- Sr2W3O10 in C2/m: r²SCAN+U shifted to the HSE06 gap zero-frequency electronic refractive index 2.42, ε_∞ 5.86, RI at 589 nm 2.35, long-wavelength birefringence 0.196, birefringence at a wavelength of 589 nm 0.266, direct absorption onset at α = 1 μm⁻¹ 0.95 eV
- Sr2UO5 in P21/c: r²SCAN shifted to the HSE06 gap zero-frequency electronic refractive index 1.91, ε_∞ 3.66, RI at 589 nm 1.95, long-wavelength birefringence 0.091, birefringence at a wavelength of 589 nm 0.093, Abbe's number 33
- CeVO4F in C2/m: r²SCAN shifted to the HSE06 gap zero-frequency electronic refractive index 2.09, ε_∞ 4.39, RI at 589 nm 2.22, long-wavelength birefringence 0.115, birefringence at a wavelength of 589 nm 0.139, Abbe's number 9.6
- Sr3Ca2Si2N6 in C2/c: r²SCAN shifted to the HSE06 gap zero-frequency electronic refractive index 2.15, ε_∞ 4.63, RI at 589 nm 2.24, long-wavelength birefringence 0.042, birefringence at a wavelength of 589 nm 0.062, Abbe's number 17
- Cu(H2PO2)2 in Pbca: r²SCAN+rVV10 shifted to the HSE06 gap zero-frequency electronic refractive index 1.69, ε_∞ 2.86, RI at 589 nm 1.71, long-wavelength birefringence 0.012, birefringence at a wavelength of 589 nm 0.020, Abbe's number 42
- C18H42B20 in P-1: r²SCAN+rVV10 shifted to the HSE06 gap zero-frequency electronic refractive index 1.72, ε_∞ 2.97, RI at 589 nm 1.75, long-wavelength birefringence 0.145, birefringence at a wavelength of 589 nm 0.163, Abbe's number 40
- C8H6O4 in P21/c: r²SCAN+rVV10 shifted to the HSE06 gap zero-frequency electronic refractive index 1.76, ε_∞ 3.10, RI at 589 nm 1.81, long-wavelength birefringence 0.093, birefringence at a wavelength of 589 nm 0.089, Abbe's number 18
- TlLa3O6 in Cmc21: r²SCAN shifted to the HSE06 gap zero-frequency electronic refractive index 2.08, ε_∞ 4.34, RI at 589 nm 2.16, long-wavelength birefringence 0.126, birefringence at a wavelength of 589 nm 0.153, Abbe's number 18
- Mg2Te3O8 in C2/c: r²SCAN shifted to the HSE06 gap zero-frequency electronic refractive index 1.95, ε_∞ 3.78, RI at 589 nm 1.99, long-wavelength birefringence 0.137, birefringence at a wavelength of 589 nm 0.154, Abbe's number 28
- K4SrU3O12 in Im-3m: r²SCAN shifted to the HSE06 gap zero-frequency electronic refractive index 1.94, ε_∞ 3.75, RI at 589 nm 1.99, Abbe's number 24, direct absorption onset at α = 1 μm⁻¹ 4.24 eV, theoretical optical absorption onset relative to E_g 0.24 eV
- Cs2NaMn(CN)6 in P21/c: r²SCAN shifted to the HSE06 gap zero-frequency electronic refractive index 1.63, ε_∞ 2.65, RI at 589 nm 1.65, long-wavelength birefringence 0.012, birefringence at a wavelength of 589 nm 0.014, direct absorption onset at α = 1 μm⁻¹ 2.68 eV
- Cs2Ge3Br8 in C2/m: r²SCAN+rVV10 shifted to the HSE06 gap zero-frequency electronic refractive index 2.05, ε_∞ 4.20, RI at 589 nm 2.15, long-wavelength birefringence 0.048, birefringence at a wavelength of 589 nm 0.063, Abbe's number 14
- Sc2VO5 in Pna21: r²SCAN+U shifted to the HSE06 gap zero-frequency electronic refractive index 2.19, ε_∞ 4.81, RI at 589 nm 2.31, long-wavelength birefringence 0.217, birefringence at a wavelength of 589 nm 0.340, direct absorption onset at α = 1 μm⁻¹ 2.57 eV
- RbKFe2Se4 in C2: r²SCAN+rVV10 shifted to the HSE06 gap zero-frequency electronic refractive index 2.41, ε_∞ 5.79, RI at 589 nm 2.82, long-wavelength birefringence 0.248, birefringence at a wavelength of 589 nm 0.430, direct absorption onset at α = 1 μm⁻¹ 2.25 eV
- C24H26Co in P-1: r²SCAN+rVV10 shifted to the HSE06 gap zero-frequency electronic refractive index 1.82, ε_∞ 3.30, RI at 589 nm 1.90, long-wavelength birefringence 0.246, birefringence at a wavelength of 589 nm 0.323, direct absorption onset at α = 1 μm⁻¹ 2.66 eV
- CaBi6O4(PO4)4 in P-1: r²SCAN shifted to the HSE06 gap zero-frequency electronic refractive index 2.02, ε_∞ 4.06, RI at 589 nm 2.06, long-wavelength birefringence 0.049, birefringence at a wavelength of 589 nm 0.055, Abbe's number 32